With r2SCAN meta-GGA, we obtain for tetragonal Sc4Ge2N (I4/mmm) an unscreened plasma energy of the conduction electrons of 2.37 eV, a lowest bulk plasmon energy of 15.06 eV, a fraction of incident sunlight absorbed by an opaque specimen of 55 %, a daylight transmittance of a 10 nm film of 29 %, a spectral width of the indefinite-permittivity range of 0.00 eV and an average imaginary part of the interband relative permittivity (800–2500 nm) of 18. With r2SCAN meta-GGA, we obtain for orthorhombic SrNbO2N (Ima2) (remark: has imaginary modes) a lowest phonon frequency ω_min (imaginary shown as negative) of -83 1/cm, a maximum phonon frequency of 991 1/cm and a highest zone-centre LO frequency of 991 1/cm. Calculations on orthorhombic Pt3B (P2221) with r2SCAN meta-GGA yield a DOS at E_F of 0.46 per eV per atom. Calculations on tetragonal Mg2Rh5GaB2 (P4/mbm) with r2SCAN+SOC (remark: The undoped crystal's own electrons and holes change the coefficient by 10 μV/K or more up to 10²¹ per cm³ at 300 K, up to 10²¹ at 600 K and up to 10²¹ at 900 K, and the second set's often at heavier doping and lower temperature too. Those values hang on the overlap, and on giving electrons and holes the same relaxation time. r2SCAN can close a real gap) yield a S (undoped, 300 K) of 11 μV/K, a S (undoped, 600 K) of 19 μV/K and a S (undoped, 900 K) of 25 μV/K.